Simulation summary

formula, space group, method, daylight transmittance of a 10 nm film [%], hyperbolic window width [eV], avg. Im ε_inter for λ from 800 to 2500 nm
Bi3O5, C2/m, r2SCAN, 85, 0.99, 0.10
ordered Ba0.5Sr0.5AuIn, P-3m1, r2SCAN, 44, 0.00, 24
Hf3NbC2N2, R-3m, r2SCAN, 71, 0.00, 25
Ba4LaSe5, I4/mmm, r2SCAN+rVV10, 93, 0.00, 2.0
Ba2PtO4, I4/mmm, r2SCAN, 71, 0.87, 0.87
Sc4SnC2S, P-6m2, r2SCAN, 36, 0.42, 6.6
CaNiP2, I-4m2, r2SCAN, 52, 0.00, 20
La2AgO4, I4/mmm, r2SCAN, 93, 1.41, 0.03